First-principles data

| crystal | symmetry | system | functional | remark | surface energy [J/m²] |
|---|---|---|---|---|---|
| zircon VLuO₄(100) surface | - | - | r²SCAN | - | 0.68 |
| TaNbCo | Fmmm | (110) surface, 8.5 Å film | SOGGA | doubtful: it includes the strain energy of another functional's geometry | 3.11 |
| Pd3Ge | I4/mcm | (100) surface | r²SCAN | - | 1.48 |
| orthorhombic WCo₂N₃(101) surface | Imm2 | - | r²SCAN | - | 1.30 |
| monoclinic Sn₄Zn₂Ca₃(010) surface | C2/m | top layer Sn4Zn2Ca3, then Sn4Zn2Ca3 | r²SCAN | - | 0.75 |
| hexagonal Os₃WSc₂(101̄0) surface | P6₃/mmc | - | LDA | - | 2.74 |
| monoclinic Ni₃Ca₂O₈(311̄) surface | C2/m | no spin | r2SCAN+U | - | 1.10 |
| α″-Fe₈N(101) surface | - | 12.4 Å film | MACE-MPA-0 (machine-learned potential) | - | 2.43 |
| orthorhombic ZnYCsTe₃(130) surface | Cmcm | - | r²SCAN | - | 0.26 |
| tetragonal SnAuMg₂(110) surface | P4/mmm | 11.5 Å film | MS-B86bl | doubtful: it includes the strain energy of another functional's geometry | 0.75 |
| rhombohedral SnIn₄S₈(112̄0) surface | R3m | - | r2SCAN+rVV10 | - | 0.56 |
| NbSn2 | Fddd | (010) surface, ending in half a plane of Nb2Sn2 over Sn | r²SCAN | - | 1.16 |
| rhombohedral BiSb₃Te₃(0001) surface | R3̄m | top layer Te, then Bi | r2SCAN+rVV10 | - | 0.16 |
| NiAs-type VP(202̄1) surface | P6₃/mmc | - | r²SCAN | - | 1.90 |
| tetragonal PtFe₂(110) surface | I4/mmm | - | r²SCAN | - | 2.00 |
| monoclinic PdNa₂F₄(100) surface | P2₁/c | top layer Na, then 2 F | r²SCAN | - | 0.35 |
| cubic MoNb(001) surface | Fd3̄m | 12.8 Å film | HSE06 | doubtful: it includes the strain energy of another functional's geometry | 3.37 |
| monoclinic TlSb₁₅Br₄₈(311̄) surface | Cm | - | r2SCAN+rVV10 | - | 0.16 |
| cubic Mg₂LaLi(311) surface | Fm3̄m | - | r²SCAN | - | 0.79 |
| C1b RhMnSb(110) surface | - | top layer RhMnSb, then RhMnSb | r²SCAN | - | 1.22 |
| orthorhombic NbTiBiO₆(010) surface | Pna2₁ | - | r2SCAN+rVV10 | - | 0.97 |
| monoclinic Co₃BaO₆(101̄) surface | C2/m | top layer 3 O, then BaCo₃ | r2SCAN+U | - | 1.08 |
| Ta3Re4Al | I4/mmm | (100) surface | PBEsol | - | 3.14 |
| cubic PdNi₇Mg₂₄O₃₂(100) surface | Pm3̄m | - | r2SCAN+U | - | 1.05 |
| monoclinic Mn₂MoP₁₂(001) surface | C2/c | top layer P, then Mn | r²SCAN | - | 1.62 |
| orthorhombic SnInZr(001) surface | Cmcm | 4.2 Å film | MACE-MPA-0 (machine-learned potential) | - | 0.94 |
| orthorhombic Al₂CdTe₄(111) surface | Pmm2 | - | r2SCAN+rVV10 | - | 0.39 |
| tetragonal In₈CoLi₂(113) surface | P4/mmm | - | r²SCAN | - | 0.55 |
| Mo9Se11 | P63/m | (10-11) surface, ending in Se (out of MoSe) over Se, Mo (out of MoSe) and 2 Se | r²SCAN | - | 0.33 |
| monoclinic KN₃O₄(001) surface | P2₁/c | - | r²SCAN | - | 0.13 |
| SrAg2Se2 | I41/amd | (101) surface | r²SCAN | - | 0.42 |
| monoclinic HgPb₂O₂Cl₂(010) surface | C2/m | 9.7 Å film | PBEsol | - | 0.36 |